Computed values

| compound | space group | case | method | remark | result | measured |
|---|---|---|---|---|---|---|
| cubic WV | Fd-3m, #227 | (111) in-plane biaxial strain of -0.75% | HSE06 | - | lowest Γ-point phonon frequency excluding acoustic modes (imaginary reported as negative) 193.0 1/cm | - |
| tetragonal Bi2GaIn | I-42d, #122 | - | PET-MAD-S 1.6 (machine-learned potential) | - | lowest Γ-point phonon frequency excluding acoustic modes (imaginary reported as negative) 35.44 1/cm | - |
| tetragonal Zn4RuTi3 | P4/mmm, #123 | - | MACE-MPA-0 (machine-learned potential) | - | lowest Γ-point phonon frequency excluding acoustic modes (imaginary reported as negative) 62.48 1/cm | - |
| tetragonal Ru2YP2 | I4/mmm, #139 | under +3.38% shear between [100] and [001] | HSEsol | - | lowest Γ-point phonon frequency excluding acoustic modes (imaginary reported as negative) 108.8 1/cm | - |
| beta-Ga2O3 | C2/m | +1.2% biaxial strain in the (100) plane | PBEsol | - | lowest Γ-point phonon frequency excluding acoustic modes (imaginary reported as negative) 105.2 1/cm; one-third of the trace of the high-frequency dielectric tensor 4.217; isotropically averaged refractive index n(λ → ∞) 2.054 | unstrained Ga2O3 (β, C2/m): electronic permittivity = 3.57, refractive index = 1.95 (at 589 nm) |
| rhombohedral TlIO3 | R3m, #160 | - | LDA | - | lowest Γ-point phonon frequency excluding acoustic modes (imaginary reported as negative) 53.48 1/cm | - |
| ZrRu2Sn | Fm-3m | - | HISS | - | lowest Γ-point phonon frequency excluding acoustic modes (imaginary reported as negative) 194.8 1/cm | - |
| cubic FeSrCs2O6 | Fm-3m, #225 | - | r2SCAN | not the ground state; doubtful | lowest Γ-point phonon frequency excluding acoustic modes (imaginary reported as negative) -1188 1/cm | - |
| Ti3FeAl4 | P4/mmm | - | MACE-MPA-0 (machine-learned potential) | - | lowest Γ-point phonon frequency excluding acoustic modes (imaginary reported as negative) 111.5 1/cm | - |
| L12 CuAu3 | - | (110) in-plane biaxial strain of -1% | PET-MAD-S 1.6 (machine-learned potential) | - | lowest Γ-point phonon frequency excluding acoustic modes (imaginary reported as negative) 81.48 1/cm | - |
| trigonal Mo2ZrTe6 | P-31m, #162 | - | rVV10 | - | lowest Γ-point phonon frequency excluding acoustic modes (imaginary reported as negative) -59.31 1/cm | - |
| rhombohedral SrTeO4 | R-3m, #166 | - | r2SCAN | - | lowest Γ-point phonon frequency excluding acoustic modes (imaginary reported as negative) -93.40 1/cm; one-third of the trace of the high-frequency dielectric tensor 5.474; isotropically averaged refractive index n(λ → ∞) 2.340 | - |
| cubic CoN | F-43m, #216 | -1.5% uniaxial strain parallel to [110] | PET-OMAD-S (machine-learned potential) | - | lowest Γ-point phonon frequency excluding acoustic modes (imaginary reported as negative) 619.2 1/cm | - |
| Hf2CrN | R-3m | - | r2SCAN | - | lowest Γ-point phonon frequency excluding acoustic modes (imaginary reported as negative) 92.55 1/cm | - |
| L12 Ir3Ti | - | +2% biaxial (111) strain at constant perpendicular cell length | MACE-MPA-0 (machine-learned potential) | - | lowest Γ-point phonon frequency excluding acoustic modes (imaginary reported as negative) 107.2 1/cm | - |
| rhombohedral WTa3Se6 | R3, #146 | - | PET-OMAD-S (machine-learned potential) | - | lowest Γ-point phonon frequency excluding acoustic modes (imaginary reported as negative) 82.22 1/cm | - |